Calculated properties

DFT (r2SCAN) run on Ra3Ta2O8 (R-3m) finished: mean Bader charge (Ra) = 1.67 e, mean Bader charge (Ta) = 2.74 e, mean Bader charge (O) = -1.31 e
DFT (r2SCAN) run on PdAuGa4 (P4/mmm) finished: mean Bader charge (Pd) = -0.97 e, mean Bader charge (Au) = -1.14 e, mean Bader charge (Ga) = 0.53 e
r2SCAN+rVV10 run on Cs3KNa2As2 (P3m1) finished: mean Bader charge (Cs) = 0.59 e, mean Bader charge (K) = 0.72 e, mean Bader charge (Na) = 0.75 e, mean Bader charge (As) = -2.00 e
DFT (r2SCAN) run on Sc3RuIr2 (P-3m1) finished: mean Bader charge (Sc) = 1.58 e, mean Bader charge (Ru) = -1.18 e, mean Bader charge (Ir) = -1.78 e